Within HSE06 + spin-orbit coupling, Cd0.3125Mg0.6875Te/In0.875Ga0.125Sb on Cd0.3125Mg0.6875Te(110) (remark: a layer has next to no gap) is found to have a barrier height for holes going from the first layer to the second layer of -1.260 eV, a calculated energy gap of the first layer of 2.357 eV and a calculated energy gap of the second layer of 0.047 eV. Within r²SCAN+U+rVV10, CdI2-type VI2 in P-3m1 is found to have an elastic stiffness C11 of 59.2 GPa, an elastic stiffness C12 of 14.6 GPa, an elastic stiffness C13 of 8.3 GPa, an elastic stiffness C33 of 23.5 GPa, an elastic stiffness C44 of 6.6 GPa and an elastic stiffness C14 of -2.7 GPa. Within DFT (r2SCAN), SrScIn2 in P4/mmm is found to have a ⟨V_Bader⟩(Sr) of 21.2 Å³, a ⟨V_Bader⟩(Sc) of 14.1 Å³ and a ⟨V_Bader⟩(In) of 37.0 Å³. Within WC, CuPdHf2 in P4/mmm is found to have a calculated energy band gap of 0.0 eV. Within DFT (r2SCAN), Ga4AuPd in P4/mmm (remark: metallic, and in good metals electrons carry most of the heat) is found to have a ratio of bulk modulus to shear modulus of 4.99, a speed of sound (longitudinal) of 3.67 km/s, a S-wave velocity VS of 1.46 km/s, a Debye sound velocity vD of 1.66 km/s, a characteristic Debye temperature Θ of 188 K and a κph,min of 0.53 W m-1 K-1. Within r²SCAN+rVV10, La3CuGeSe7 in P63 is found to have a normalized first moment of the occupied Ge 4s projected density of states about the VBM of -9.66 eV, a Ge 4p orbital occupancy per atom of 2.3, a Se 4p orbital occupancy per atom of 4.6 and a normalized first moment of the occupied Se 4p projected density of states about the VBM of -2.35 eV. C12H6Br4O4S in C2/c was studied in r²SCAN+rVV10, where its [101]-direction electron mass equals 1.3 m_e, its me* at 23° from [10−1] equals 27 m_e and its me* along b equals 48 m_e. Within TM, Ni3PtFe2 in P4/mmm (-2.4% biaxial strain in the (001) plane) is found to have a total magnetic moment per atom of 1.2 Bohr magnetons per atom. Within r²SCAN+rVV10, Bi4Hf5 in I4/m is found to have a theoretical density of 12.4 g/cm3. Within r²SCAN+rVV10 shifted to the HSE06 gap, C16H11NO3 in P-1 is found to have a n(0) of 2.13, an electronic dielectric constant of 4.56, a refractive index at 589 nm of 1.88, a birefringence Δn at long wavelengths of 0.906, a birefringence at 589 nm of 0.807 and an energy at which direct absorption first reaches 1 per micrometre of 1.47 eV. MnNa2S2 in Ibam (on the lattice of Na2CoS2) was studied in PBEsol+DMFT, where its long-time d-shell moment in the paramagnet (maximum over sites) equals 4.630 Bohr magnetons and its largest instantaneous d-shell magnetic moment equals 4.670 Bohr magnetons. Within HSE06 + spin-orbit coupling, electron transport in Ba4O3F2 in C2/m is found to have a maximum PF/τ at 300 K of 8.5 ×10¹⁰ W/(m K² s), a maximum PF/τ at 600 K of 21 ×10¹⁰ W/(m K² s) and a maximum PF/τ at 900 K of 31 ×10¹⁰ W/(m K² s). Within r²SCAN+rVV10, a-Te49Se46As5 (remark: a learned potential made the glass) is found to have a mass per unit volume of 5.13 g/cm3. Within hybrid DFT (HSE06), PdCdCs2Cl6 in I4/mmm is found to have a calculated energy band gap of 1.8 eV. Ru6NbZr5 in Immm was studied in DFT (r2SCAN), where its product of resistivity and electron mean free path along the least favourable axis equals 17.4 ×10⁻¹⁶ Ω m². Within DFT (r2SCAN), Zr2ZnBaN4 in Cmcm is found to have a volume per atom of 14 Å3/atom. Within DFT (r2SCAN), Pd6In2B in Fm-3m is found to have a density of electronic states at εF of 0.38 per eV per atom. Within r²SCAN+D3(BJ), C14H18Ag2Cl4N2 in C2/m (+3% biaxial strain in the (001) plane) is found to have an energy difference ΔE with respect to the unstrained lattice of 1.539 meV/atom and an average in-plane stress (σxx + σyy)/2 (tensile > 0) of 0.673 GPa. AgZn5Al4 in C2/m was studied in DFT (r2SCAN), where its CIE L* equals 91, its a* value equals 2, its b* equals 0.00 and its chroma in the CIE L*a*b* colour space equals 2. Within r²SCAN + spin-orbit coupling, AgAsO3 in C2/m (remark: The undoped crystal's own electrons and holes change the coefficient by 10 μV/K or more up to 10¹⁹ per cm³ at 900 K, and the second set's often at heavier doping and lower temperature too. Those values, of which some even have their sign reversed, hang on the gap, and on giving electrons and holes the same relaxation time. r2SCAN usually makes a gap too narrow. HSE06 gives these bands a gap of 1.97 eV) is found to have a σ/τ (undoped, best-conducting axis, 600 K) of 0.0028 ×10¹⁸ per Ω m s, a σ/τ (undoped, best-conducting axis, 900 K) of 0.072 ×10¹⁸ per Ω m s, a σ/τ (no doping, second principal direction, T = 600 K) of 0.0021 ×10¹⁸ per Ω m s, a σ/τ (no doping, second principal direction, T = 900 K) of 0.056 ×10¹⁸ per Ω m s, an undoped conductivity-to-relaxation-time ratio in the third most conductive principal direction at 600 K of 0.0020 ×10¹⁸ per Ω m s and an undoped conductivity-to-relaxation-time ratio in the third most conductive principal direction at 900 K of 0.055 ×10¹⁸ per Ω m s. Ga2In2STe3 in P3m1 was studied in PET-OMAD-S+D3(BJ) (machine-learned potential), where its formation energy from the elements equals -0.3 eV atom⁻¹. AlNbO4 in P2/c (at 600 K) was studied in DFT (r2SCAN), where its cutoff frequency for 50% of the phonon heat transport in 100 nm grains equals 131 cm-1 and its cutoff frequency for 90% of the phonon heat transport in 100 nm grains equals 435 cm-1. the Cu(001)/TaSi2(11−21) interface was studied in r²SCAN+rVV10, where its interfacial work of separation equals 3.21 J/m^2, its work of adhesion Wad (at most 2γ_metal) equals 3.21 J/m^2, its angle of contact equals 54 degrees and its vertical distance across the interface equals 1.65 Å. Within DFT (r2SCAN), GaMoRh2 in P4/mmm (remark: metallic, and in good metals electrons carry most of the heat) is found to have a ratio of bulk modulus to shear modulus of 2.01, a speed of sound (longitudinal) of 6.17 km/s, a S-wave velocity VS of 3.38 km/s, a Debye sound velocity vD of 3.76 km/s, a characteristic Debye temperature Θ of 465 K and a κph,min of 1.2 W m-1 K-1.